| Crystal | Space group | Method | Result |
|---|---|---|---|
| LaYPdCu | Amm2 | r2SCAN | La 5d contribution to N(EF) in states per eV per La atom 1.04; La 4f contribution to N(EF) in states per eV per La atom 0.14; Y 4d contribution to N(EF) in states per eV per Y atom 1.18; Pd 4d contribution to N(EF) in states per eV per Pd atom 0.099; Cu 3d contribution to N(EF) in states per eV per Cu atom 0.084 |
| Ba4O3 | R-3m | r2SCAN+rVV10 | Ba 5d contribution to N(EF) in states per eV per Ba atom 0.56; O 2p contribution to N(EF) in states per eV per O atom 0.038 |
| NiPt2Zn3 | P4/mmm | r2SCAN | Ni 3d contribution to N(EF) in states per eV per Ni atom 0.39; Pt 5d contribution to N(EF) in states per eV per Pt atom 0.15; Zn 3d contribution to N(EF) in states per eV per Zn atom 0.008 |
| PdCu4Ge | C2/m | r2SCAN | Pd 4d contribution to N(EF) in states per eV per Pd atom 0.27; Cu 3d contribution to N(EF) in states per eV per Cu atom 0.12; Ge 4s contribution to N(EF) in states per eV per Ge atom 0.084; Ge 4p contribution to N(EF) in states per eV per Ge atom 0.51 |
| Sr4NiFe3O12 | Im-3m | r2SCAN+U | Sr 4d contribution to N(EF) in states per eV per Sr atom 0.010; Ni 3d contribution to N(EF) in states per eV per Ni atom 0.16; Fe 3d contribution to N(EF) in states per eV per Fe atom 0.088; O 2p contribution to N(EF) in states per eV per O atom 0.32 |
| Sc4W2In3C3 | C2/c | r2SCAN | Sc 3d contribution to N(EF) in states per eV per Sc atom 0.37; W 5d contribution to N(EF) in states per eV per W atom 0.53; In 5s contribution to N(EF) in states per eV per In atom 0.046; In 5p contribution to N(EF) in states per eV per In atom 0.19; C 2p contribution to N(EF) in states per eV per C atom 0.087 |
| La3CuAu2 | Cmmm | r2SCAN | La 5d contribution to N(EF) in states per eV per La atom 0.93; La 4f contribution to N(EF) in states per eV per La atom 0.13; Cu 3d contribution to N(EF) in states per eV per Cu atom 0.11; Au 5d contribution to N(EF) in states per eV per Au atom 0.098 |
| CrMn2 | P63/mmc | r2SCAN | Cr 3d contribution to N(EF) in states per eV per Cr atom 0.60; Mn 3d contribution to N(EF) in states per eV per Mn atom 0.45 |
| Mn2Pd2PtAu2 | C2/m | r2SCAN | Mn 3d contribution to N(EF) in states per eV per Mn atom 0.18; Pd 4d contribution to N(EF) in states per eV per Pd atom 0.24; Pt 5d contribution to N(EF) in states per eV per Pt atom 0.30; Au 5d contribution to N(EF) in states per eV per Au atom 0.094 |
| Pd2Au3In | Fddd | r2SCAN | Pd 4d contribution to N(EF) in states per eV per Pd atom 0.24; Au 5d contribution to N(EF) in states per eV per Au atom 0.094; In 5s contribution to N(EF) in states per eV per In atom 0.10; In 5p contribution to N(EF) in states per eV per In atom 0.38 |
| Ca3CuIn3Si2 | P-62m | r2SCAN | Ca 3d contribution to N(EF) in states per eV per Ca atom 0.13; Cu 3d contribution to N(EF) in states per eV per Cu atom 0.073; In 5s contribution to N(EF) in states per eV per In atom 0.079; In 5p contribution to N(EF) in states per eV per In atom 0.16; Si 3p contribution to N(EF) in states per eV per Si atom 0.18 |
| CsAmCdPo3 | Cmcm | r2SCAN+rVV10 | Am 6d contribution to N(EF) in states per eV per Am atom 0.073; Am 5f contribution to N(EF) in states per eV per Am atom 1.49; Cd 4d contribution to N(EF) in states per eV per Cd atom 0.007; Po 6p contribution to N(EF) in states per eV per Po atom 0.32 |
| Y2Ir2Sn | C2/c | r2SCAN | Y 4d contribution to N(EF) in states per eV per Y atom 0.75; Ir 5d contribution to N(EF) in states per eV per Ir atom 0.51; Sn 5s contribution to N(EF) in states per eV per Sn atom 0.038; Sn 5p contribution to N(EF) in states per eV per Sn atom 0.40 |
| Ba6Zn2In | Immm | r2SCAN | Ba 5d contribution to N(EF) in states per eV per Ba atom 0.63; Zn 3d contribution to N(EF) in states per eV per Zn atom 0.004; In 5s contribution to N(EF) in states per eV per In atom 0.028; In 5p contribution to N(EF) in states per eV per In atom 0.88 |
| Ti6GaSb2 | P-62m | r2SCAN | Ti 3d contribution to N(EF) in states per eV per Ti atom 0.63; Ga 4s contribution to N(EF) in states per eV per Ga atom 0.007; Ga 4p contribution to N(EF) in states per eV per Ga atom 0.071; Sb 5s contribution to N(EF) in states per eV per Sb atom 0.001; Sb 5p contribution to N(EF) in states per eV per Sb atom 0.090 |
| Ba2Ag4Zn3Al | P-4m2 | r2SCAN | Ba 5d contribution to N(EF) in states per eV per Ba atom 0.70; Ag 4d contribution to N(EF) in states per eV per Ag atom 0.035; Zn 3d contribution to N(EF) in states per eV per Zn atom 0.005; Al 3p contribution to N(EF) in states per eV per Al atom 0.91 |
| VPd5Cu2 | Pbam | r2SCAN | V 3d contribution to N(EF) in states per eV per V atom 1.83; Pd 4d contribution to N(EF) in states per eV per Pd atom 0.34; Cu 3d contribution to N(EF) in states per eV per Cu atom 0.13 |
| V3Rh5 | Amm2 | r2SCAN | V 3d contribution to N(EF) in states per eV per V atom 0.80; Rh 4d contribution to N(EF) in states per eV per Rh atom 0.34 |
| RuAl8 | I4/mmm | r2SCAN | Ru 4d contribution to N(EF) in states per eV per Ru atom 0.64; Al 3p contribution to N(EF) in states per eV per Al atom 0.26 |
| HfVAl | Amm2 | r2SCAN | Hf 5d contribution to N(EF) in states per eV per Hf atom 0.84; V 3d contribution to N(EF) in states per eV per V atom 0.88; Al 3p contribution to N(EF) in states per eV per Al atom 0.22 |
| CeIrSi2 | Cmcm | r2SCAN | Ce 5d contribution to N(EF) in states per eV per Ce atom 0.53; Ce 4f contribution to N(EF) in states per eV per Ce atom 2.07; Ir 5d contribution to N(EF) in states per eV per Ir atom 0.29; Si 3p contribution to N(EF) in states per eV per Si atom 0.24 |
| NbCo2B | P21/c | r2SCAN | Nb 4d contribution to N(EF) in states per eV per Nb atom 0.39; Co 3d contribution to N(EF) in states per eV per Co atom 0.59; B 2p contribution to N(EF) in states per eV per B atom 0.14 |
| Pd4GaAs | Pnma | r2SCAN | Pd 4d contribution to N(EF) in states per eV per Pd atom 0.14; Ga 4s contribution to N(EF) in states per eV per Ga atom 0.052; Ga 4p contribution to N(EF) in states per eV per Ga atom 0.21; As 4s contribution to N(EF) in states per eV per As atom 0.054; As 4p contribution to N(EF) in states per eV per As atom 0.29 |
| La3Pd2ZnIn3 | P-62m | r2SCAN | La 5d contribution to N(EF) in states per eV per La atom 0.62; La 4f contribution to N(EF) in states per eV per La atom 0.077; Pd 4d contribution to N(EF) in states per eV per Pd atom 0.11; Zn 3d contribution to N(EF) in states per eV per Zn atom 0.007; In 5s contribution to N(EF) in states per eV per In atom 0.028; In 5p contribution to N(EF) in states per eV per In atom 0.42 |